* hexagonal FeSe: PBE (remark: other calculations of this phase find no net moment) net moment per formula unit 2.38 μB
* Sr2RuSnO6 [Fm-3m]: PW91 (remark: other calculations of this phase find no net moment) total magnetic moment 2.03 μB/formula unit
* Co3Al [Fm-3m]: MVS total magnetic moment 4.78 μB per formula unit
* Zn3BeS4 [R3m]: HSE06 M_tot per f.u. 0.00 Bohr magnetons
* AgBiRuO4 [P4/nmm, no. 129]: r2SCAN+rVV10 (remark: the magnetic order is undecided) magnetic moment 0.59 μB per formula unit
* Na3Sr2IrO6 [C2/m, no. 12]: r²SCAN net moment 0.00 μB/formula unit
* Zn30OTe23S6 [P1, no. 1]: HSEsol total spin moment 0.00 μB/formula unit
* Ti2Ge [P-62m, no. 189]: r²SCAN magnetic moment 0.00 μB per formula unit
* Sr3NiZn2 [Pnma, no. 62]: r2SCAN+rVV10 (remark: the magnetic order is undecided) magnetic moment 0.28 μB/formula unit
* Rb2Mg2BrCl5 [P4/mmm]: r2SCAN+rVV10 total magnetic moment 0.00 μB/formula unit
* ThCr2Si2-type CeNi2As2: PBEsol (remark: doubtful) total spin moment 0.25 μB per formula unit
* TiCoRhGe [F-43m, no. 216]: r²SCAN total spin moment per formula unit 2.0 μB
* YThRu4 [F-43m, no. 216]: r²SCAN total spin moment per formula unit 0.00 μB
* Cs2AgCl2F2 [Cmce, no. 64]: r2SCAN+rVV10 magnetic moment per formula unit 1.00 μB
* Sr2Os3B5 [C2, no. 5]: r²SCAN M_tot per f.u. 0.00 Bohr magnetons
* NaBa4Pu3O12 [C2/m, no. 12]: r²SCAN total magnetic moment per formula unit 0.00 μB
* CaZnOSe [P6_3mc, no. 186]: r²SCAN magnetic moment per formula unit 0.00 μB
* Cu3TiS4 [I-42m, no. 121]: r2SCAN+rVV10 total spin moment 0.87 μB per formula unit
* LuU4N5 [I4/mmm]: r²SCAN (remark: the magnetic order is undecided) M_tot per f.u. 0.00 Bohr magnetons
* Zr2Se2S [Fddd, no. 70]: r²SCAN magnetic moment per formula unit 0.00 μB
* BaCaTe2 [Fd-3m, no. 227]: r2SCAN+rVV10 magnetic moment 0.00 μB/formula unit
* LiVMoO6 [Cm]: PBE total spin moment 0.00 μB per formula unit
* Ba12MgAu7 [R-3, no. 148]: r²SCAN total spin moment per formula unit 0.00 μB
* BaThV2O8 [I-4m2, no. 119]: r²SCAN total magnetic moment 0.00 μB/formula unit